Simulation summary

La1 Pt9 Y2 [R3̄m] | DFT-r2SCAN | net moment per formula unit: 0.00 μB
CsCl-type CoSi [Pm-3m] | rMS-RPBEl | net moment per formula unit: 0.90 μB
Mn4Si7 [P-4c2] | DFT-r2SCAN | net moment per formula unit: 0.00 μB
Fe1 Ga1 Mn1 Nb1 [P4̄3m] | HISS (remark: another spin order may be lower) | net moment per formula unit: 5.10 μB
CrCl3 [R-3c] | LDA+U+SOC | net moment per formula unit: 0.00 μB
Ag5 N1 O1 P1 Sb1 [P2₁] | r2SCAN+rVV10 | net moment per formula unit: 0.00 μB
Pd6CoAl2 [Fmmm] | DFT-r2SCAN (remark: doubtful: the cells may be in different spin or electronic states, so their differences needn't come from the stated change; another spin order may be lower) | net moment per formula unit: 2.50 μB
S5 Tl2 [P2₁2₁2₁] | r2SCAN+rVV10 | net moment per formula unit: 0.00 μB
La2SnOS4 [Pbam] | DFT-r2SCAN | net moment per formula unit: 0.00 μB
Co1 Rh4 Si2 [R3̄m] | LDA+SOC (remark: other calculations of this phase find no net moment) | net moment per formula unit: 2.16 μB
Mn3Pt [Pm-3n] | LAK (remark: another spin order may be lower) | net moment per formula unit: 11.96 μB
Cs2 O2 Sn1 [P2₁/m] | vdW-DF-cx | net moment per formula unit: 0.00 μB
BaSr5Zn4 [P4/mmm] | DFT-r2SCAN | net moment per formula unit: 0.31 μB
Al1 F9 Fe2 [P3̄m1] | PBE+U | net moment per formula unit: 0.00 μB
Se1 Si1 [P2₁/c] | r2SCAN+rVV10 | net moment per formula unit: 0.00 μB
I1 Na3 O1 [Pnma] | DFT-r2SCAN | net moment per formula unit: 0.00 μB
Mn1 O6 Sn1 Ti2 [R3] | DFT-PBE (remark: another spin order may be lower) | net moment per formula unit: 5.0 μB
FePd3Pt [Cm] | DFT-HSE06 (remark: another spin order may be lower) | net moment per formula unit: 4.80 μB
Nb1 Ti1 [P2₁/m] | DFT-r2SCAN | net moment per formula unit: 0.01 μB
Co1 Cr2 Ga1 [Fm3̄m] | DFT-r2SCAN (remark: another spin order may be lower) | net moment per formula unit: 7.15 μB
MoWO4 [P4/mmm] | DFT-PBEsol (remark: another spin order may be lower) | net moment per formula unit: 3.93 μB
ilmenite-type GeMnO₃ | DFT-PBEsol (remark: not the ground state) | net moment per formula unit: 5.0 μB
N4 Sc3 Ti1 [Cmmm] | DFT-PBEsol | net moment per formula unit: 0.00 μB
O5 Rb4 V2 [P2₁/c] | PBE+U | net moment per formula unit: 0.00 μB